DFT results

L21 Pd₂ZrAl was studied in MS2, where its ΔEf equals -0.82 eV/atom.
Within r2SCAN, Ta3Co8Al in P3m1 is found to have a N(EF) including spin-orbit coupling of 1.08 per eV per atom and a cohesive energy per atom with spin-orbit coupling (SOC) of 5.40 eV/atom.
Cu3 Sr5 in I4/mcm was studied in r2SCAN, where its free-carrier plasma energy without interband screening equals 2.12 eV, its lowest of the three principal unscreened plasma energies equals 2.07 eV, its lowest bulk plasmon energy equals 6.36 eV, its plasmonic quality factor −ε1/ε2 at 633 nm equals 1.0, its solar-weighted absorptance of an optically thick sample equals 35 % and its visible light transmittance of a 10 nm film equals 48 %.
Mg4 N4 V1 in P1̄ was studied in r2SCAN shifted to the HSE06 gap, where its zero-frequency electronic refractive index equals 4.36, its electronic contribution to the dielectric constant equals 19.0, its refractive index at 589 nm equals 1.96, its long-wavelength birefringence equals 1.952, its refractive-index anisotropy at 589 nm equals 0.492 and its direct optical absorption onset E_onset at 1 μm⁻¹ equals 0.47 eV.
Within r2SCAN+D3(BJ), Ga1 In3 Se2 Te2 in R3m ([11̄00]–[112̄0] shear strain: +0.75%) is found to have a lowest Γ-point phonon frequency excluding acoustic modes (imaginary reported as negative) of 17.21 cm⁻¹.
Ca2 Se4 Sn1 in Cmmm was studied in HSE06, where its theoretical direct gap Eg^dir equals 1.19 eV, its theoretical SOC-corrected band gap equals 1.10 eV and its theoretical direct gap Eg,dir with spin-orbit coupling included equals 1.10 eV.
Mo5 Nb2 V5 in C2/m was studied in r2SCAN, where its principal component of the electric field gradient at the niobium site equals 1.75 ×10²¹ V/m², its ηQ(Nb) equals 0.83, its absolute value of the nuclear quadrupole coupling constant of niobium equals 13.6 MHz and its highest Nb NQR frequency equals 2.13 MHz.
ScZrN2 in P4/nmm was studied in r2SCAN, where its D_calc equals 5.82 g/cc, its ΔE vs. competing phases equals 13 meV per atom, its cohesive energy (E_coh) equals 6.92 eV/atom and its density of states at the Fermi level equals 0.22 per eV per atom.